compound & space group & case & experimental value & theory & remark & result \\
\hline
calcium nickel nitride Ca$_2$Ni$_3$N$_2$ & Cmce & - & - & r²SCAN & - & electronic density of states at the Fermi level N(E$_F$) 0.37 per eV per atom \\
La$_2$Pd$_3$PtAl$_4$ intermetallic & P-4m2 & - & - & r²SCAN & - & Drude plasma frequency 4.23 eV; √⟨v_F²⟩ 4.24 ×10⁵ m/s; ρ$_{0λ}$ product 12.7 ×10⁻¹⁶ Ω m²; ħω_p,min 2.77 eV; ħω_p (max) 4.80 eV; resistivity × MFP along the best axis 9.70 ×10⁻¹⁶ Ω m² \\
beta-Ag$_2$MoO$_4$ & - & - & a = 9.279 Å (cubic) & rVV10 & - & unit-cell edge length a 9.392 angstrom \\
hafnium tin oxide Hf$_3$SnO$_8$ & P2 & - & - & r²SCAN & - & max. EO coefficient r$_{ij}$ 1.49 pm/V; largest product of the cubed refractive index and the Pockels coefficient 12.7 pm/V; maximum electro-optic figure of merit n³r/ε (ε along the field) 0.77 pm/V \\
Ba$_3$Sr$_3$Sb$_4$As$_2$ & P-62m & - & - & r2SCAN+rVV10 & - & V$_{zz}$ at the As nucleus 29.3 ×10²¹ V/m²; asymmetry parameter η of the As EFG tensor 0.00; magnitude of C$_Q$(As) 221 MHz; highest pure quadrupole resonance frequency of arsenic 110 MHz \\
melt-quenched amorphous La$_2$O$_3$-HfO$_2$-Al$_2$O$_3$ (45 mol% HfO$_2$ and 9.3 mol% Al$_2$O$_3$, balance La$_2$O$_3$) & - & - & - & r2SCAN+rVV10 & a learned potential made the glass & electronic contribution to the dielectric constant 4.14; static dielectric constant ε$_0$ 21.8 \\
3R-NbSe$_2$ & - & - & - & rev-vdW-DF2 & - & enthalpy of formation -0.87 eV/atom \\
LiPt3 & Pm-3m & on the lattice of ErPt3 & - & PBEsol & - & VRH shear modulus G 48.25 GPa; aggregate Young's modulus Y (VRH) 119.1 GPa; elastic stiffness c11 127.3 GPa; elastic stiffness c12 48.49 GPa; elastic stiffness c44 55.24 GPa; polycrystalline Poisson's ratio ν (Hill average) 0.234 \\
Er(ClO$_4$)$_3$·H$_2$O & P-1 & - & - & r²SCAN & - & C$_{24}$ -6.6 GPa; C$_{25}$ 0.8 GPa; C$_{26}$ -7.7 GPa; C$_{34}$ -15.1 GPa; C$_{35}$ 3.3 GPa; C$_{36}$ -7.6 GPa \\
barium tantalum oxide BaTa$_2$O$_6$ & Pbam & - & - & r²SCAN & - & average on-site force constant of Ba 92 N/m; average on-site force constant of Ta 515 N/m; average on-site force constant of O 223 N/m \\
MgIrP & P-6m2 & - & - & PBEsol & - & bulk modulus K 119 GPa \\
CuHgSBr & P21/m & - & - & HSE06 & - & magnetization M 0.00 μ_B/atom \\
CoPt$_{12}$Cu$_3$ intermetallic & P4/mmm & - & - & r²SCAN & - & number of electrons in occupied 3d states per Co atom 7.5; occupied Co 3d band center relative to the Fermi level -2.90 eV; number of electrons in occupied 5d states per Pt atom 9.0; occupied Pt 5d band center relative to the Fermi level -3.50 eV; number of electrons in occupied 3d states per Cu atom 9.7; occupied Cu 3d band center relative to the Fermi level -2.32 eV \\
Ti$_3$NbPd$_{12}$ intermetallic & P4/mmm & - & - & r²SCAN & - & calculated E$_g$ 0.00 eV \\
TlV4Se6S2 & Cm & - & - & r²SCAN & - & shear modulus μ 12 GPa; E-modulus 31 GPa \\
RuZnSn$_4$ intermetallic & I4/mcm & - & - & r²SCAN & - & partial DOS of Ru 4d states at E$_F$ per eV and Ru atom 0.52; partial DOS of Zn 3d states at E$_F$ per eV and Zn atom 0.002; partial DOS of Sn 5s states at E$_F$ per eV and Sn atom 0.084; partial DOS of Sn 5p states at E$_F$ per eV and Sn atom 0.12 \\
palladium titanium selenide Pd$_3$TiSe$_4$ & P-43m & - & - & r2SCAN+rVV10 & - & absorption cross section per unit volume of a small sphere in water from 400 to 700 nm 23 μm²/μm³; absorption cross section per unit volume of a small sphere in water from 700 to 1350 nm 10 μm²/μm³ \\
cadmium mercury sulfide Cd$_3$Hg$_2$S$_5$ & Imm2 & (100) surface plane, 8.3 Å film & - & HSE06 & - & surface electron affinity χ 4.27 eV \\
VW$_4$Cr intermetallic & P4/mmm & - & - & r²SCAN & - & magnitude of C$_Q$(Cr) 3.54 MHz; highest pure quadrupole resonance frequency of chromium 1.77 MHz \\
Sc2TeSe & P63/mmc & I substituting for Te, 1 in 8 & - & PBEsol & - & DOS within ~0.4 eV of E$_F$ 0.475 states/eV per atom \\
Zn$_5$S$_2$SeTe$_2$ & I-4m2 & (100) surface plane, 8.1 Å film & - & HSE06 & - & surface electron affinity χ 3.36 eV \\
magnesium tin zinc selenide MgSnZnSe$_3$ & P3m1 & - & - & PBEsol & - & DOS within ~0.2 eV of E$_F$ 0.062 states/eV per atom \\
ZnIBr & Ima2 & - & - & r2SCAN+rVV10 shifted to the HSE06 gap & - & photon energy at which the direct absorption coefficient reaches 1 μm⁻¹ 4.59 eV; calculated energy difference ΔE (absorption onset minus band gap) 0.07 eV; photon energy at which the direct absorption coefficient reaches 10 μm⁻¹ 5.03 eV; direct absorption coefficient at 589 nm 0.00 per μm; photovoltaic efficiency limit of a 0.5 μm film from direct optical transitions 0.0 % \\
natroxalate (Na$_2$C$_2$O$_4$) & - & at 300 K & - & r²SCAN & - & cutoff frequency for 90% of the phonon heat transport 145 cm-1 \\
CaPt3O6 & Cmmm & temperature: 300, grain: 1000 & - & r²SCAN & - & r2SCAN BTE lattice thermal conductivity along c at room temperature 50.32 W/(m·K) \\
SiSTe & R-3m & - & - & r2SCAN+D3(BJ) & - & lowest ω$_{opt}$(Γ) (< 0 if imaginary) 23.97 cm-1 \\
Mg$_3$BN$_3$ & P4/mmm & - & - & RPA@r2SCAN & - & enthalpy of formation -0.97 eV/atom \\
Ga$_5$Al$_2$P$_3$Sb$_4$ & R3m & at 4.5 GPa & - & PBEsol & - & lowest ω$_{opt}$(Γ) (< 0 if imaginary) 27.02 cm-1 \\
sodium gallium antimonide NaGaSb$_4$ & F222 & - & - & r2SCAN+rVV10 with independent particles and G0W0's gap, at long wavelengths & - & static birefringence Δn (IPA) 1.006; static refractive index in the independent-particle approximation 3.83 \\
Sc$_2$Cu$_5$Al$_5$ intermetallic & Pmmm & - & - & r²SCAN & metallic, and in good metals electrons carry most of the heat & K/μ 1.44; longitudinal sound velocity 6.71 km/s; speed of sound (transverse waves) 4.03 km/s; average speed of sound 4.46 km/s; characteristic Debye temperature Θ 536 K; amorphous limit of the lattice thermal conductivity 1.3 W/(m·K) \\
Ca3GdSb3 & Cc & - & - & r2SCAN+rVV10 & - & magnetization M 0.00 μ_B/atom \\
cadmium zinc oxide Cd$_3$Zn$_4$O$_7$ & R3m & neutral vacant Cd site (site 2 of 3), 42-atom cell, from the pure elements & - & PBEsol & - & formation enthalpy 4.85 eV \\